Simulation summary

We ran r2SCAN+SOC on triclinic C6H9N5O4 (P-1, no. 2) and found that its valence spin splitting is 0.00 meV, its valence spin splitting coefficient α is 0.00 eV Å, its conduction spin splitting is 0.00 meV and its conduction spin splitting coefficient α is 0.00 eV Å.